crystal & space group & method & remark & incompressibility [GPa] \\
\hline
ZrCrAs$_2$ & P$\bar{3}$m1, #164 & r2SCAN & - & 106 \\
ScZrGe$_4$ & Pmmn, #59 & r2SCAN & - & 100 \\
La$_8$Ge$_5$Bi & I$\bar{4}$, #82 & r2SCAN & - & 52 \\
SrCuAl$_2$ & Cmcm, #63 & r2SCAN & - & 53 \\
TiNb$_6$Ga & Amm2, #38 & r2SCAN & - & 159 \\
β-Mg$_{17}$Al$_{12}$ & - & r2SCAN & - & 55 \\
Mg3(PO4)2·8H2O & C2/m & r2SCAN+rVV10 & - & 52 \\
KLa2Te3 & P-3m1 & r2SCAN+rVV10 & - & 36 \\
Fe$_2$Cu$_2$Si & Cmcm, #63 & r2SCAN & - & 177 \\
VNi4Pt3 & I4/mmm & r2SCAN & - & 225 \\
YNiZn$_4$ & P$\bar{6}$m2, #187 & MACE-MPA-0 (machine-learned potential) & - & 91 \\
Cu$_2$MgO$_4$ & I4$_1$/amd, #141 & r2SCAN & - & 82 \\
BaPd$_4$Ag$_8$ & I4/mmm, #139 & r2SCAN & - & 96 \\
CoNi$_6$Zn & P4/mmm, #123 & r2SCAN & - & 204 \\
Ga$_2$SeS$_2$ & I4$_1$md, #109 & r2SCAN+rVV10 & - & 33 \\
CoNi$_7$Si$_8$ & P$\bar{1}$, #2 & r2SCAN+rVV10 & - & 190 \\
ordered Hf$_2$Ge$_{0.5}$Si$_{0.5}$ & I422, #97 & r2SCAN & - & 144 \\
Ga2Si2Se7 & C2/m & PBEsol & - & 43 \\
Hf$_2$Ag$_3$ & P4/nmm, #129 & r2SCAN & - & 130 \\
FeCoZn$_2$ & P4mm, #99 & r2SCAN & - & 133 \\
ZnAlMoO$_4$ & Cmcm, #63 & r2SCAN+U & - & 188 \\
Ca$_2$PdPtN$_2$ & Pmmm, #47 & PBEsol & - & 111 \\
RuInF$_6$ & R$\bar{3}$m, #166 & PBEsol & not the ground state & 14 \\
Cr$_3$Rh$_7$ & C2/m, #12 & MACE-MPA-0 (machine-learned potential) & not the ground state & 231 \\